crystal	space group	theory	remark	result
tetragonal NdAgOS	P4/nmm	HSE06	-	conventional cell volume (8 atoms) 146.2 Å³
cubic SnF3	Fm-3m	r²SCAN	-	unit cell volume (32 atoms) 660.1 Å³
Ca4IrPt	C2/c	r²SCAN	-	unit-cell volume (24 atoms) 643.5 Å³
cubic Co12Zn4N3	Im-3m	r²SCAN	-	unit cell volume 399.4 Å³; number of formula units Z 2; volume per atom 10.51 Å³
cubic iron telluride	Fm-3m	PET-OMat-S (machine-learned potential)	not the ground state	conventional cell volume (8 atoms) 160.9 Å³
trigonal InB3AsSb3	P3m1	r2SCAN+SOC	-	unit-cell volume 167.9 Å³; number of atoms in the cell 8
cubic dysprosium oxide	Ia-3	MS2	-	unit cell volume 1172 Å³; number of formula units Z 16
orthorhombic CdSnO2	Cmc2_1	LDA	doubtful: it relaxed to a cell whose proportions differ from the given one's by over 8%	cell volume V (Z = 4) 228.2 Å³